First-principles data

orthorhombic Cu₂GeTe₃ [Fdd2] by r2SCAN+rVV10 -> heat of formation -0.09 eV/atom; vs experiment: Cu2GeTe3 (phase not stated): formation enthalpy = -0.159 eV/atom (298 K, EMF)
Sr2CaPaO6 [P21/c] by r²SCAN -> heat of formation -3.23 eV/atom
tetragonal AsBiGa₂ [I4̄2d] by r2SCAN+rVV10 -> heat of formation -0.19 eV/atom
La3Y3Hg3Mg2Al [Imm2] by MACE-MPA-0 (machine-learned potential) -> heat of formation -0.34 eV/atom
cubic MgNTi₃ [Pm3̄m] by LDA -> heat of formation -0.91 eV/atom
trigonal ordered W₀.₅Mo₀.₅Si₂C₃ [P3m1] by TM -> heat of formation 0.08 eV/atom
monoclinic Hg₃S₂Se [C2] by r²SCAN -> heat of formation -0.24 eV/atom
tetragonal Cl₅Cs₂FTc [I4mm] by WC (remark: doubtful: it includes the strain energy of another functional's geometry) -> heat of formation -1.71 eV/atom